Computed values

Y₃BiO₃ (C2/m, #12), Te_Bi center, under the most favorable growth conditions for the defect by r2SCAN with HSE06 band edges → ΔEf(q = +1) with the Fermi energy at the VBM -0.03 eV, ΔEf(q = 0) with the Fermi energy at the VBM 0.53 eV, ΔEf(q = -1) with the Fermi energy at the VBM 0.53 eV
Ca₂Rh₃IrAs₄ (P-4m2, #115) by r2SCAN → cell volume per atom 18 Å^3/atom
CaMg₁₄ZnO₁₆ (P4/mmm, #123) by r2SCAN → hole eff. mass (ab plane) 14 m0, hole effective mass along [001] 0.73 m0
amorphous Si70N30 at 2.607 g/cm³ by r2SCAN+rVV10 (remark: a learned potential made the glass; this method failed its lab check; its conductivities tend to be low) → harmonic (Allen-Feldman) thermal conductivity at 600 K 0.981 W/(m K)
CoRhAs (Pnma, #62) by r2SCAN → site magnetic moment (max.) 0.85 μ_B, magnetization 0.25 T, spin polarization ratio at the Fermi energy (absolute value) 48 %, energy of the lowest non-ferromagnetic order relative to the ferromagnetic state 7 meV per magnetic atom
ScRu (Imma, #74) by r2SCAN → shortest Sc–Ru distance 2.71 Å
Cs₂SnZn₂Te₄ (P-1, #2), neutral V_Cs center, 27-atom supercell by PBEsol → computed widest band gap in the vicinity of the Fermi level 0.402 eV, computed gap between the highest occupied and lowest unoccupied levels 0.000 eV
Hf3TiO8 (P-1) by HSE06, on the structure from r2SCAN → electronic contribution to the relative permittivity at the HSE06 level 4.66
L10 FePd (P4/mmm) by HSE06 → computed band-gap energy 0.0 eV
C₇H₄Cl₂O (P2₁, #4), under biaxial strain of -1.5% in the (001) plane by HSE06+D3 → computed band-gap energy 3.8 eV
YSbO4 (P-1) by r2SCAN shifted to the HSE06 gap → direct absorption onset at α = 1 μm⁻¹ 4.59 eV, computed absorption edge offset above Eg 0.25 eV, direct absorption onset at α = 10 μm⁻¹ 5.33 eV, direct optical absorption coefficient α at λ = 589 nm 0.00 per μm, ideal solar cell efficiency for a 0.5 μm thick absorber with direct absorption only 0.0 %
SrNiSO₆ (P312, #149) by PBEsol+DMFT → largest long-lived d-shell local moment in the paramagnetic state 0.000 μ_B, max. instantaneous d moment 1.177 μ_B